CaNiCrO9P2 (space group Pnma, #62) by r2SCAN+U -> electron band mass 19.00 m_e
LaBa2AsO6 (space group Fm-3m, #225) by DFT (r2SCAN) -> electron band mass 0.61 m_e
Sr4Ti3IrO12 (space group P4/m) by DFT (r2SCAN) -> electron band mass 4.40 m_e
TlGeVCl6 (space group P312, #149) by r2SCAN+U+rVV10 -> electron band mass 4.00 m_e
lead lanthanum niobium oxide Pb2LaNbO6 (space group C2/m, #12) by vdW-DF2 -> electron band mass 0.38 m_e
intermetallic CsSrBi (space group P4/nmm, #129), at 3 gigapascals by DFT-PBEsol -> electron band mass 0.18 m_e
Y2TaNbO8 (space group I-4), 1 + 1 superlattice by mBEEF -> electron band mass 3.19 m_e
cesium lithium protactinium sulfide Cs2Li2PaS4 (space group C2/m, #12) by r2SCAN+rVV10 -> electron band mass 4.30 m_e
ordered GaP0.8As0.2 (space group I-4m2, #119) by DFT-PBEsol (remark: doubtful) -> electron band mass 0.28 m_e
ordered KMg0.5Cd0.5Sb (space group P-4m2, #115) by rMGGAC -> electron band mass 0.22 m_e
calcium tin iodide CaSnI4 (space group C2/m, #12) by rVV10 -> electron band mass 0.39 m_e
RbAgF4 (space group I4/mcm) by DFT (r2SCAN) -> electron band mass 8.50 m_e